At the HSE level, tetragonal Ag2Bi2ZrO4Se2 [I4/mmm] (remark: doubtful) shows an extinction coefficient at 589 nm of 0.188.